Calculated properties

HSE06+D3 predicts that C14H6Mn2O6 (P-1, No. 2) has a unit cell volume of 340.0 Å³ and a number of formula units Z of 1.
rev-vdW-DF2 predicts that Bi1 Zr1 (Cmcm, No. 63) has a unit cell volume of 602.2 Å³ and a number of formula units Z of 12.
PET-MAD-S 1.6 (machine-learned potential) predicts that KSe (P-6m2) has a cell volume V (4 atoms) of 138.3 Å³ and a volume per atom of 34.57 Å³.
DFT-PBE gives Hg1 S1 (P6_3mc, No. 186) a cell volume (16 atoms) of 432.6 Å³ and a volume per atom of 27.04 Å³.
DFT-r2SCAN gives Mg1 S2 Zn1 (P3m1, No. 156) a cell volume of 84.51 Å³ and a number of atoms in the cell of 4.
PET-OMat-S (machine-learned potential) gives O4 Sr3 V1 (P2/c, No. 13) a volume of the conventional unit cell (Z = 2) of 251.0 Å³ and a volume per atom of 15.69 Å³.
r²SCAN+rVV10 gives Co1 Mn1 Ta2 Te4 (Pmn2_1, No. 31) a unit cell volume (16 atoms) of 375.5 Å³.
SevenNet-l3i5 (machine-learned potential) predicts that O6 Sn2 Ti1 Zr1 (R3m, No. 160) has a unit cell volume (hexagonal axes) of 424.5 Å³ and a number of formula units Z of 3.